## CoNiAs in P4/nmm
OFR2 results
density of states within about 0.2 eV of the Fermi level: 0.332 states/eV per atom
energy relative to the P-62m structure: -76.09 meV/atom

## Cu4SnSiS6 in Cm
HISS results
volume: 19.0 Å³/atom

## GaMg2La3 in P-3m1
PET-MAD-S 1.6 (machine-learned potential) results
bulk modulus: 37 GPa

## monolayer MoS2 stacked on monolayer GaS
r2SCAN+rVV10 results
binding energy: 14.99 meV/Å²
spacing: 3.473 Å
interface dipole: 0.058 eV

## amorphous Ti0.79Al0.21O1.895
r2SCAN with HSE06's shift results
remark: a learned potential made the glass
calculated Tauc gap: 4.071 eV
refractive index at 633 nm: 2.272

## CdMn3O4 in Pmmm
DFT-PBEsol results
remark: not the ground state
density of states within about 0.2 eV of the Fermi level: 0.269 states/eV per atom
spin polarisation near the Fermi level: 39.88 %
largest spin moment on one atom: 4.426 μB

## SbAsSe4 in P-1
HSE06+D3 results
calculated band gap: 1.60 eV

## GaIn2AuBa in Imm2
DFT-r2SCAN results
shear modulus: 23.4 GPa
Young's modulus: 61.3 GPa
Poisson ratio: 0.31
density: 7.99 g/cm³
hydrostatic bulk modulus: 53.6 GPa
universal anisotropy index: 0.43

## Ga2CuLa in R-3m
DFT-r2SCAN results
density of states within about 0.2 eV of the Fermi level: 0.466 states/eV per atom
mean Fermi velocity: 5.440 10⁵ m/s

## MnMgSTe in P4/mmm
DFT-PBEsol results
remark: not the ground state
net magnetic moment: 1.13 μB/atom

## PtPdIr in C2/m
DFT-r2SCAN results
reflectance (450 nm): 75 %
reflectance (550 nm): 78 %
reflectance (633 nm): 79 %
reflectance (650 nm): 79 %

## TiWTa2 in Fm-3m, at the lattice parameters of Ta2WCu
DFT-PBEsol results
density of states within about 0.2 eV of the Fermi level: 1.340 states/eV per atom
mean Fermi velocity: 5.004 10⁵ m/s

## Sr2InRuO6 in P21/c
DFT-r2SCAN results
energy above hull: 0.0 meV/atom
cohesive energy: 5.15 eV/atom
density: 6.21 g/cm³

## SnMgSb2 in I-42d, Mg_Sn
r2SCAN+rVV10 with HSE06 band edges results
remark: further charges may be stable
unpaired electrons (charge -1): 1
unpaired electrons (charge -2): 0.00

## BiZr(021) surface in Cmcm, outermost layer Bi, subsurface Zr and Zr
DFT-r2SCAN results
outer atoms move out from slab middle (Bi): 0.04 Å

## MnZnO2F2 in Cmmm
DFT-HSE06 results
net magnetic moment: 0.50 μB/atom